## NdCu3Fe4O12 (neodymium copper iron oxide) [Im-3, no. 204]
r2SCAN+U results
cV(298 K): 0.508 kJ/(kg K)